Computed values

CaLa4Zn [P4/mmm] / r2SCAN / average volume per atom: 35 Å^3/atom
Mg3YZn [P21/m] / r2SCAN / theoretical band gap: 0.0 eV
Rb3TaTe4 [I-43m] / r2SCAN+rVV10 / harmonic mean of the directional hole effective masses: 0.873 m_e
Cu8NiPt [P4/m], -0.8% (001) biaxial strain / PBEsol / lowest zone-centre optic mode frequency (negative when imaginary): 118.6 cm⁻¹
GaMg3Sn4 [Pmmm], +0.5% (001) biaxial strain / PBEsol / theoretical band gap: 0.0 eV
LaPuRb2Se4 [P2/m] / r2SCAN+rVV10 / ΔEf: -2.0 eV/atom
K2TiO3 [Cmcm], Al on Ti's site / r2SCAN with HSE06 band edges / PL band width W(300 K) for electron capture by the 0 state: 0.71 eV
Ca2Na3NbO6 [Fddd] / r2SCAN / ⟨q_Bader⟩(Na): 0.86 e / ⟨q_Bader⟩(Ca): 1.54 e / ⟨q_Bader⟩(Nb): 2.80 e / ⟨q_Bader⟩(O): -1.41 e
ordered Ba0.875Sr0.125TiO3 [I4mm] / r2SCAN / electron mass m* in the basal (ab) plane: 0.48 m_e / conduction-band effective mass along c: 13 m_e
R3m BaTiO3(11-20)/Fm-3m CeO2(110) stack / r2SCAN+rVV10 with HSE06 band edges / valence band lineup (BaTiO3 measured from CeO2): -0.01 eV / conduction band lineup (BaTiO3 measured from CeO2): 0.18 eV
Ca3InP3 [Pnma], at T = 300 K / r2SCAN / frequency ω at which the normalized cumulative κL of 100 nm grains reaches 50%: 60 cm⁻¹ / frequency ω at which the normalized cumulative κL of 100 nm grains reaches 90%: 167 cm⁻¹
Ca4Fe9O17 [P1] / HSE06 / highest Fe on-site moment magnitude within atom-centered spheres: 4.02 Bohr magnetons / highest O on-site moment magnitude within atom-centered spheres: 0.28 Bohr magnetons
C11H13N5O4S [P-1] / r2SCAN+rVV10 / Bader volume averaged over C sites: 8.7 Å³ / Bader volume averaged over H sites: 5.6 Å³ / Bader volume averaged over O sites: 15.6 Å³ / Bader volume averaged over N sites: 15.3 Å³ / Bader volume averaged over S sites: 5.9 Å³
Al4Li9 [C2/m] / r2SCAN / C11: 73.1 GPa / C12: -11.0 GPa / C13: 14.6 GPa / C22: 116 GPa / C23: 17.9 GPa / C33: 54.6 GPa
TiNBr/arsenene heterobilayer / r2SCAN+rVV10 (remark: unreliable, as it has next to no gap) / binding energy Eb: 10.71 meV Å⁻² / interlayer spacing: 3.612 Å / interface dipole Δ: 0.228 eV
Zr3C [R-3m], (0001) surface, ending in Zr over Zr and C and, on the other side, ending in Zr over C / r2SCAN / mean surface excess energy per unit area: 1.66 J m-2 / mean surface stress (fxx + fyy)/2 (tension positive): 1.0 N/m
Hf2Ni [I4/mcm] / vdW-DF-cx (remark: without LO-TO splitting) / highest-frequency Γ mode without LO–TO splitting: 194 cm⁻¹
ordered Cu2Cd0.5Hg0.5SnTe4 [Amm2] / r2SCAN / ΔEf: -0.2 eV/atom
GaIr4Si3Y2 [P-4m2] / r2SCAN (remark: metallic, and in good metals electrons carry most of the heat) / B/G ratio: 3.22 / speed of sound (longitudinal): 4.94 km/s / vt: 2.31 km/s / vm: 2.60 km/s / Debye temperature: 303 K / minimum lattice thermal conductivity κ_min: 0.81 W/(m·K)
AlMg2Sc [Pmmm] / r2SCAN / modulus of elasticity in shear: 33.9 GPa / Young modulus: 85.4 GPa / ν: 0.26 / ρ: 2.44 g/cm³ / bulk modulus (K): 58.9 GPa / elastic anisotropy (universal index): 6.8
Y7Rh3 [P63mc], neutral Y vacancy (site 1 of 3), 40-atom cell / r2SCAN / average DOS within approximately ±0.4 eV of the Fermi level: 0.891 states/eV per atom
AgCd2InSe4 [I-42m], In on Cd's site, in the growth that favours it most / r2SCAN+rVV10 with HSE06 band edges / defect formation energy E^f for a mid-gap Fermi level: -0.11 eV
Al4Li3Rh2 [P-3m1] / r2SCAN / electronic DOS at the Fermi energy: 0.37 per eV per atom
B6Co4O13 [I-43m] / r2SCAN+U / ΔEf: -2.2 eV/atom